Computed values

Cu2HfAl (P63/mmc)
functional: DFT (r2SCAN)
states at Fermi level with spin-orbit coupling: 0.31 per eV per atom
cohesive energy with spin-orbit coupling: 4.71 eV/atom

InGa4Sn2 (C2/c)
functional: DFT (r2SCAN)
states at Fermi level with spin-orbit coupling: 0.28 per eV per atom

TaW7 (#229)
functional: DFT (r2SCAN)
states at Fermi level with spin-orbit coupling: 0.33 per eV per atom
cohesive energy with spin-orbit coupling: 7.65 eV/atom

Ag2HgSe2SnTe2 (#42)
functional: r²SCAN+rVV10
states at Fermi level with spin-orbit coupling: 0.015 per eV per atom

Ag6AuMg (#123)
functional: DFT (r2SCAN)
states at Fermi level with spin-orbit coupling: 0.25 per eV per atom

AgBi2O8Pu (#12)
functional: DFT (r2SCAN)
states at Fermi level with spin-orbit coupling: 0.08 per eV per atom

Bi2HgIrO8 (#65)
functional: DFT (r2SCAN)
states at Fermi level with spin-orbit coupling: 0.19 per eV per atom

BaIn4Sn2 (Cmmm)
functional: DFT (r2SCAN)
states at Fermi level with spin-orbit coupling: 0.45 per eV per atom

SrIrO3 (R-3c)
functional: DFT (r2SCAN)
states at Fermi level with spin-orbit coupling: 0.32 per eV per atom

BaGa3Sn (I4mm)
functional: DFT (r2SCAN)
states at Fermi level with spin-orbit coupling: 0.23 per eV per atom

CoSc2Sn2 (#12)
functional: DFT (r2SCAN)
states at Fermi level with spin-orbit coupling: 0.44 per eV per atom

IrTcZr2 (#225)
functional: DFT (r2SCAN)
states at Fermi level with spin-orbit coupling: 0.20 per eV per atom

AuCo2Zn3 (#65)
functional: DFT (r2SCAN)
states at Fermi level with spin-orbit coupling: 0.25 per eV per atom

Ba2InSe5Te (#36)
functional: r²SCAN+rVV10
states at Fermi level with spin-orbit coupling: 0.07 per eV per atom

AuGe2MgSr (#119)
functional: DFT (r2SCAN)
states at Fermi level with spin-orbit coupling: 0.22 per eV per atom

Hg2GaCl (P21/m)
functional: r²SCAN+rVV10
states at Fermi level with spin-orbit coupling: 0.12 per eV per atom